Formula, Symmetry, Functional, Result
Y2AgAu2, P4/mbm, r²SCAN, interband contribution to ε2 at 3 eV 6.9; interband contribution to ε2 at 5 eV 6.4
Sr4Mg3Pd2, C2/m, r²SCAN, interband contribution to ε2 at 3 eV 4.3; interband contribution to ε2 at 5 eV 2.3
Ru5GeSi4, P4/mmm, r²SCAN, interband contribution to ε2 at 3 eV 18; interband contribution to ε2 at 5 eV 6.5
ScPd2ZnGa2, P-3m1, r²SCAN, interband contribution to ε2 at 3 eV 9.1; interband contribution to ε2 at 5 eV 6.2
C, Fmmm, r²SCAN+rVV10, interband contribution to ε2 at 0.5 eV 15; interband contribution to ε2 at 0.75 eV 12; interband contribution to ε2 at 1 eV 9.7; interband contribution to ε2 at 1.25 eV 8.0; interband contribution to ε2 at 1.5 eV 6.9; interband contribution to ε2 at 2 eV 5.7
Ti2NbGa4, I4/mmm, r²SCAN, interband contribution to ε2 at 3 eV 14; interband contribution to ε2 at 5 eV 13
Y2Au3Sn, Pmm2, r²SCAN, interband contribution to ε2 at 3 eV 10; interband contribution to ε2 at 5 eV 7.2
Mn2WSi, Fm-3m, r²SCAN, interband contribution to ε2 at 3 eV 40; interband contribution to ε2 at 5 eV 14
AgSb4Te7, P-3m1, r²SCAN+rVV10, interband contribution to ε2 at 3 eV 21; interband contribution to ε2 at 5 eV 2.9
CsCo2As2, I4/mmm, r²SCAN, interband contribution to ε2 at 3 eV 5.2; interband contribution to ε2 at 5 eV 5.6
Y5Te5S2, C2/m, r²SCAN+rVV10, interband contribution to ε2 at 3 eV 6.5; interband contribution to ε2 at 5 eV 9.7
Y8Ge5P, I-4, r²SCAN, interband contribution to ε2 at 3 eV 10; interband contribution to ε2 at 5 eV 8.8